DFT results

Mobile holes (h⁺) in magnesium cyanamide (P63/mmc, No. 194) was studied in HSE06+SOC, where its peak relaxation-time-normalized power factor at 300 K equals 14 ×10¹⁰ W/(m K² s), its peak relaxation-time-normalized power factor at 600 K equals 39 ×10¹⁰ W/(m K² s) and its peak relaxation-time-normalized power factor at 900 K equals 62 ×10¹⁰ W/(m K² s).